{"formula": "Cl1 Cs1 O3 U1", "sg": "P2_1/m", "xc": "DFT (r2SCAN)", "rms displacement along one axis at 0 K (Cs) [Å]": 0.049, "rms displacement along one axis at 0 K (U) [Å]": 0.031, "rms displacement along one axis at 0 K (O) [Å]": 0.068, "rms displacement along one axis at 0 K (Cl) [Å]": 0.064}
{"formula": "Hf1 O7 Si2 V1", "sg": "C2", "xc": "r2SCAN+U and HSE06", "highest polar longitudinal frequency [cm-1]": 1252}
{"formula": "Se6 Si5", "sg": "C2/m", "xc": "DFT (r2SCAN)", "density [g/cm³]": 4.436, "mean distance to the nearest neighbour [Å]": 2.515, "lattice constant a [Å]": 6.517, "lattice constant b [Å]": 11.37, "lattice constant c [Å]": 6.557, "β of the conventional cell [°]": 108.8}
{"formula": "Lu2O2(CO3)", "sg": "Fmm2", "xc": "DFT (r2SCAN)", "nearest neighbours (C–O) [Å]": 1.28, "nearest neighbours (Lu–O) [Å]": 2.16}
{"formula": "Cs1 Mo1 O7 P2", "sg": "P2_1/c", "xc": "r2SCAN+U", "volume [Å³/atom]": 15}
{"formula": "zinc telluride", "sg": "P6_3mc", "case": "substitutional Sb impurity at the Te site, 2b position, fractional coordinates 1/3, 2/3, 0.47", "xc": "r2SCAN+rVV10 with HSE06 band edges", "emission width at 300 K (electron capture at charge 0) [eV]": 0.19}
{"formula": "RbNaPuS3", "sg": "P21/m", "xc": "r2SCAN+rVV10", "hole mass (along b) [m_e]": 0.37, "hole mass (along c) [m_e]": 6.5, "hole mass (along a) [m_e]": 9.8}
{"formula": "O6 Rb3 Sb1 Sr2", "sg": "C2/m", "xc": "DFT (r2SCAN)", "volume [Å³/atom]": 18}
{"formula": "diamond cubic Si", "sg": "Fd-3m", "case": "interstitial C", "xc": "hybrid DFT (HSE06)", "net spin moment (charge +1) [μB]": 1, "net spin moment (charge 0) [μB]": 0, "net spin moment (charge -1) [μB]": 1}
{"formula": "Ir5 Sc4 Zn1", "sg": "P4/mmm", "xc": "DFT (r2SCAN)", "absorption of a small sphere in water (400 to 700 nm) [μm²/μm³]": 20, "absorption of a small sphere in water (700 to 1350 nm) [μm²/μm³]": 4.4}
{"formula": "Ag1 Am1 Ra1 Se3", "sg": "Cmcm", "xc": "r2SCAN+rVV10", "states at the Fermi level per eV per atom of its element (Ag 4d)": 0.073, "states at the Fermi level per eV per atom of its element (Ra 6d)": 0.071, "states at the Fermi level per eV per atom of its element (Am 6d)": 0.056, "states at the Fermi level per eV per atom of its element (Am 5f)": 2.08, "states at the Fermi level per eV per atom of its element (Se 4p)": 0.28}
{"formula": "Al1 Mn2 Pd2", "sg": "I4/mmm", "xc": "DFT (r2SCAN)", "volume [Å³/atom]": 14}
{"formula": "Si3GeTe4I4", "sg": "P1", "case": "-2.25% biaxial strain in the (010) plane", "xc": "PET-OMat-S+D3(BJ) (machine-learned potential)", "lowest optical phonon at the zone centre (negative if imaginary) [cm⁻¹]": 34.04}
{"formula": "Hf5Bi", "sg": "Cmmm", "xc": "DFT (r2SCAN)", "states at Fermi level with spin-orbit coupling [per eV per atom]": 1.15}
{"formula": "Li1 O6 Si2 Ti1", "sg": "C2/c", "xc": "r2SCAN+U", "elastic constant (C44) [GPa]": 72.2, "elastic constant (C55) [GPa]": 61.7, "elastic constant (C66) [GPa]": 63.0, "elastic constant (C15) [GPa]": 16.5, "elastic constant (C25) [GPa]": 10.2, "elastic constant (C35) [GPa]": 1.3}
{"formula": "(012)-oriented B4 Co1 Mn3 surface", "sg": "Pm", "xc": "RPBE", "adsorption energy of H by RPBE [eV]": -0.411, "adsorption energy of CO by RPBE [eV]": -1.20, "adsorption energy of H less that of CO by RPBE [eV]": 0.79}
{"formula": "Mn2 Si2 Tb1", "sg": "I4/mmm", "xc": "PBEsol+DMFT", "remark": "not the ground state", "largest lasting moment of a d shell in the paramagnet [μB]": 1.805, "largest instantaneous moment of a d shell [μB]": 2.532}
{"formula": "Ba8SrB6N12", "sg": "Pm-3m", "xc": "DFT (r2SCAN)", "formation energy [eV/atom]": -1.2}
{"formula": "magnesium hafnate", "sg": "R3c", "case": "p-type transport", "xc": "HSE06+SOC", "Seebeck coefficient at 300 K (doping 1e+18 per cm³) [μV/K]": 711, "Seebeck coefficient at 300 K (doping 1e+19 per cm³) [μV/K]": 513, "Seebeck coefficient at 300 K (doping 1e+20 per cm³) [μV/K]": 318, "Seebeck coefficient at 300 K (doping 1e+21 per cm³) [μV/K]": 154}
{"formula": "SrZrCu4Al2", "sg": "P-6m2", "xc": "DFT (r2SCAN)", "mean Bader charge (Sr) [e]": 1.30, "mean Bader charge (Zr) [e]": 1.48, "mean Bader charge (Cu) [e]": -1.21, "mean Bader charge (Al) [e]": 1.02}
{"formula": "Bi2 Pr1 Rb3 S6", "sg": "C2/m", "xc": "r2SCAN+rVV10", "field gradient Vzz (Bi) [×10²¹ V/m²]": -0.92, "field gradient's asymmetry (Bi)": 0.09, "quadrupole coupling size (Bi) [MHz]": 9.35, "highest NQR line (Bi) [MHz]": 1.56}
{"formula": "C12H14I6N2", "sg": "P-1", "xc": "r2SCAN+rVV10", "electrons per atom (filled shells, C 2p)": 2.6, "band centre from the valence band top (filled shells, C 2p) [eV]": -5.95, "electrons per atom (filled shells, H 1s)": 0.6, "band centre from the valence band top (filled shells, H 1s) [eV]": -6.49, "electrons per atom (filled shells, N 2p)": 2.5, "band centre from the valence band top (filled shells, N 2p) [eV]": -6.70}
{"formula": "B2 Ca1 S6 Sn1", "sg": "R-3", "case": "300 K", "xc": "DFT (r2SCAN)", "lattice thermal conductivity (a) [W/(m K)]": 2.7, "lattice thermal conductivity (b) [W/(m K)]": 2.7, "lattice thermal conductivity (c) [W/(m K)]": 2.0}
{"formula": "Ba6 F3 N1 P2", "sg": "C2/m", "xc": "r2SCAN+rVV10", "electrons per atom (filled shells, F 2p)": 5.7, "band centre from the valence band top (filled shells, F 2p) [eV]": -5.52}